{"formula": "SmPO4", "sg": "P6_422, No. 181", "case": "at T = 300 K", "xc": "r2SCAN", "lattice thermal conductivity along the a axis within a single 100 nm grain [W/mK]": 2.6, "b-axis κ_ph within one 100 nm crystallite [W/mK]": 2.6, "κ_L ∥ c (within one 100 nm grain) [W/mK]": 4.4}
{"formula": "Cs2MnFe(CN)6", "sg": "Fm-3m", "xc": "r2SCAN", "asymmetry parameter η of the N EFG tensor": 0.00, "absolute value of the nuclear quadrupole coupling constant of nitrogen [MHz]": 2.85, "frequency of the uppermost N NQR line [MHz]": 2.14}
{"formula": "Cu2Fe3SbP6O24", "sg": "P1, No. 1", "xc": "HSE06", "theoretical direct band gap [eV]": 2.99, "theoretical band gap including spin-orbit coupling [eV]": 2.87}
{"formula": "Ga3Ir4ZrY2", "sg": "P-4m2, No. 115", "xc": "r2SCAN", "Y 4d PDOS at E_F (states/eV/Y atom)": 0.50, "Zr 4d PDOS at E_F (states/eV/Zr atom)": 0.58, "Ir 5d PDOS at E_F (states/eV/Ir atom)": 0.31, "Ga 4s PDOS at E_F (states/eV/Ga atom)": 0.049, "Ga 4p PDOS at E_F (states/eV/Ga atom)": 0.34}
{"formula": "AsS2", "sg": "P4_2nm, No. 102", "xc": "r2SCAN+D3(BJ)", "theoretical energy gap [eV]": 0.0}
{"formula": "ordered Sb2Se2.25S0.75", "sg": "P-1, No. 2", "case": "Se 3d core level, reference: 2H-NbSe2, in space group 194", "xc": "r2SCAN", "core-level-to-VBM binding energy difference [eV]": 53.22, "core-level shift [eV]": 0.12, "core-level binding energy shift due to initial-state effects [eV]": 0.00, "core-hole screening contribution to the binding energy shift [eV]": 0.12}
{"formula": "GaV6As", "sg": "Pm-3, No. 200", "xc": "r2SCAN", "principal component of the electric field gradient at the vanadium site [×10²¹ V/m²]": -2.02, "asymmetry parameter η of the V EFG tensor": 0.05, "absolute value of the nuclear quadrupole coupling constant of vanadium [MHz]": 2.54, "frequency of the uppermost V NQR line [MHz]": 0.544, "principal component of the electric field gradient at the gallium site [×10²¹ V/m²]": 0.00, "principal component of the electric field gradient at the arsenic site [×10²¹ V/m²]": 0.00}
{"formula": "AlGeTe3", "sg": "P-31m", "xc": "r2SCAN+rVV10", "bulk modulus divided by modulus of rigidity": 1.74, "speed of sound (longitudinal) [km s⁻¹]": 3.08, "v_t [km s⁻¹]": 1.76, "mean sound speed [km s⁻¹]": 1.95, "T_D [K]": 188, "amorphous limit of the lattice thermal conductivity [W/mK]": 0.38}
{"formula": "Pt2FeNi2Si2", "sg": "C2/m", "case": "spins parallel", "xc": "LDA", "magnetic moment [Bohr magnetons per atom]": 0.2}
{"formula": "AlSr2O4", "sg": "I4/mmm, No. 139", "xc": "r2SCAN", "Curie transition temperature [K]": 212, "magnetic transition temperature from mean-field theory (MFT) [K]": 309, "Θ_CW [K]": 307, "width of the magnon spectrum [meV]": 1100}
{"formula": "kröhnkite-type Na2Cd(SO4)2·2H2O", "xc": "r2SCAN", "phonon contribution to the Helmholtz free energy (T = 50 K) [meV/atom]": 131, "phonon contribution to the Helmholtz free energy (T = 100 K) [meV/atom]": 129, "phonon contribution to the Helmholtz free energy (T = 200 K) [meV/atom]": 119, "phonon contribution to the Helmholtz free energy (T = 298 K) [meV/atom]": 103, "phonon contribution to the Helmholtz free energy (T = 600 K) [meV/atom]": 27, "phonon contribution to the Helmholtz free energy (T = 1000 K) [meV/atom]": -122}
{"formula": "AlCo2Nd2", "sg": "Immm, No. 71", "xc": "r2SCAN", "ε_2^inter(3 eV)": 13, "ε_2^inter(5 eV)": 6.7}
{"formula": "Pnma Sb2Se3 (100) on P-43m Cu3VSe4 (110)", "xc": "r2SCAN+rVV10 with HSE06 band edges", "ΔE_v (Sb2Se3 relative to Cu3VSe4) [eV]": -0.754, "ΔE_c (Sb2Se3 relative to Cu3VSe4) [eV]": -1.11}
{"formula": "GaAg2Te3", "sg": "Cc, No. 9", "xc": "r2SCAN+rVV10", "second-order elastic constant C46 [GPa]": -2.0}
{"formula": "melt-quenched amorphous Co-Ni-Ta (29 at.% Ni and 10 at.% Ta, balance Co)", "xc": "r2SCAN", "remark": "a learned potential made the glass; some cells are partly ordered", "phonon heat capacity C_v(500 K) in the harmonic approximation [kJ/(kg K)]": 0.341, "phonon heat capacity C_v(600 K) in the harmonic approximation [kJ/(kg K)]": 0.344}
{"formula": "VMnTe4", "sg": "P2/m, No. 10", "xc": "r2SCAN+rVV10", "bare plasma frequency ω_pl [eV]": 2.75, "rms band velocity at the Fermi level [×10⁵ m/s]": 4.85, "ρλ [×10⁻¹⁶ Ω m²]": 34.3, "lowest Drude plasma frequency [eV]": 2.21, "ħω_p (max) [eV]": 3.20, "ρλ product along the best axis [×10⁻¹⁶ Ω m²]": 25.0}
{"formula": "RhNi3La2As4", "sg": "P-4m2, No. 115", "xc": "r2SCAN", "site-projected magnetic moment of Rh [μ_B]": 0.42}
{"formula": "Zn2ZrMg", "sg": "P4/mmm, No. 123", "xc": "r2SCAN", "shear modulus [GPa]": 54.7, "elastic modulus (E) [GPa]": 136, "Poisson's ratio": 0.24, "ρ [g/cm3]": 5.74, "modulus of hydrostatic compression [GPa]": 88.4, "universal anisotropy factor A_U": 1.5}
{"formula": "glassy Si0.667N0.333:H (0.2 at.% H, 2.9 g/cm3)", "xc": "r2SCAN+rVV10", "remark": "a learned potential made the glass", "phonon heat capacity C_v(100 K) in the harmonic approximation [kJ/(kg K)]": 0.228, "phonon heat capacity C_v(150 K) in the harmonic approximation [kJ/(kg K)]": 0.386, "phonon heat capacity C_v(200 K) in the harmonic approximation [kJ/(kg K)]": 0.517, "phonon heat capacity C_v(250 K) in the harmonic approximation [kJ/(kg K)]": 0.621, "phonon heat capacity C_v(300 K) in the harmonic approximation [kJ/(kg K)]": 0.703, "phonon heat capacity C_v(400 K) in the harmonic approximation [kJ/(kg K)]": 0.818}
{"formula": "IrMgBi2O6", "sg": "P2_1/c, No. 14", "xc": "r2SCAN", "net magnetization [T]": 0.093, "spin polarization at the Fermi level [%]": -98}
{"formula": "Ta2SrBaO7", "sg": "Immm, No. 71", "case": "conduction electrons", "xc": "r2SCAN + spin-orbit coupling", "thermoelectric power at 600 K and a carrier density of 1e+18 cm⁻³ [μV/K]": -566, "thermoelectric power at 600 K and a carrier density of 1e+19 cm⁻³ [μV/K]": -369, "thermoelectric power at 600 K and a carrier density of 1e+20 cm⁻³ [μV/K]": -181, "thermoelectric power at 600 K and a carrier density of 1e+21 cm⁻³ [μV/K]": -42}
{"formula": "NbSr3NaO6", "sg": "R-3c, No. 167", "xc": "r2SCAN", "ω_LO,max [cm⁻¹]": 653}
{"formula": "PdSrRaF6", "sg": "Aea2, No. 41", "xc": "r2SCAN shifted to the HSE06 gap", "lowest photon energy with direct absorption coefficient α_dir ≥ 1 μm⁻¹ [eV]": 4.39, "theoretical offset of the absorption onset above the band gap [eV]": 0.36, "lowest photon energy with direct absorption coefficient α_dir ≥ 10 μm⁻¹ [eV]": 6.73, "direct contribution to the absorption coefficient at 589 nm [per μm]": 0.00, "ideal solar cell efficiency for a 0.5 μm thick absorber with direct absorption only [%]": 0.0}
{"formula": "ordered MgSnAs1.5P0.5", "sg": "C2, No. 5", "xc": "r2SCAN+rVV10", "ρ [g/cm3]": 4.21, "energy relative to competing phases [meV/atom]": 2, "atomisation energy per atom [eV per atom]": 3.31}